Simulation summary

| Formula | Symmetry | Functional | Remark | Result |
|---|---|---|---|---|
| CsAlO₂ | Fd-3m, No. 227 | DFT (r2SCAN) | - | unit cell volume 536.6 Å³; number of atoms in the cell 32; volume per atom 16.77 Å³ |
| Sr₂RuZnO₆ | C2/m, No. 12 | hybrid DFT (HSE06) | - | unit cell volume 244.3 Å³; number of atoms in the cell 20 |
| FeO(OH)₂ | P1, No. 1 | r2SCAN+U | - | unit cell volume (Z = 2) 95.16 Å³; volume per atom 7.930 Å³ |
| AuSn₂Bi₃ | Cc, No. 9 | r2SCAN+rVV10 | - | unit cell volume (24 atoms) 876.3 Å³; volume per atom 36.51 Å³ |
| Sc2Sb2SeTe5 | Cm | MACE-MPA-0+D3(BJ) (machine-learned potential) | - | unit cell volume (20 atoms) 543.4 Å³ |
| LaTi2SnC | P4/mmm | DFT (r2SCAN) | - | unit cell volume (5 atoms) 101.5 Å³; volume per atom 20.30 Å³ |
| SrAl₂TiO₆ | P4/mmm, No. 123 | rigid-ion Morse (force field) | - | unit cell volume (10 atoms) 103.5 Å³; volume per atom 10.35 Å³ |
| Rh5Mg | Cmmm | PET-OMAD-S (machine-learned potential) | - | unit cell volume 165.8 Å³; number of atoms in the cell 12 |
| HfPd₂ | P6₂22, No. 180 | r2SCAN+rVV10 | - | unit cell volume (9 atoms) 148.9 Å³ |
| MgCu₅S₃Te₃ | P3m1, No. 156 | DFT (r2SCAN) | - | unit cell volume 258.8 Å³; number of formula units Z 1 |
| RuIr | Pmma, No. 51 | PET-OMat-S (machine-learned potential) | - | unit cell volume 56.52 Å³; number of formula units Z 2 |
| Mg₄HgS₅ | R3m, No. 160 | BLYP | - | unit cell volume (hexagonal axes, 30 atoms) 753.0 Å³ |
| CuHfF2 | P-4 | DFT (r2SCAN) | - | unit cell volume (Z = 20) 1030 Å³ |
| Mn₂PtSn | F-43m, No. 216 | DFT (PBEsol) | not the ground state | unit cell volume 232.7 Å³; number of atoms in the cell 16; volume per atom 14.55 Å³ |
| Pb₂CuCdO₄ | P4/mmm, No. 123 | DFT (PBE) | - | unit cell volume (8 atoms) 137.6 Å³ |
| LiAuAs₂ | C2/m, No. 12 | SevenNet-0 (machine-learned potential) | - | unit cell volume (8 atoms) 178.4 Å³ |
| K₂WBr₄F₂ | C2/m, No. 12 | r2SCAN+U+rVV10 | - | unit cell volume 475.9 Å³; number of formula units Z 2; volume per atom 26.44 Å³ |
| β-LiAl | Fd-3m | DFT (PBE) | - | unit cell volume (Z = 8) 257.1 Å³ |
| LaAgPdAu | Pmmm | DFT (PBEsol) | - | unit cell volume 81.19 Å³; number of formula units Z 1 |
| Al₅InSbAs₅ | Cm, No. 8 | hybrid DFT (HSE06) | - | unit cell volume (Z = 2) 612.3 Å³ |
| Bi₃SbS₃ | P2₁/m, No. 11 | hybrid DFT (HSE06) | - | unit cell volume 440.5 Å³; number of formula units Z 2 |
| K2Ba3Sb3 | P63/mcm | r2SCAN+rVV10 | - | unit cell volume (16 atoms) 666.6 Å³ |
| Mg2ZnO3 | P63mc | rigid-ion Morse (force field) | - | unit cell volume 143.0 Å³; number of atoms in the cell 12; volume per atom 11.92 Å³ |
| cubic SrHfO3 | Pm-3m | PET-OMat-S (machine-learned potential) | - | unit cell volume (Z = 1) 70.85 Å³ |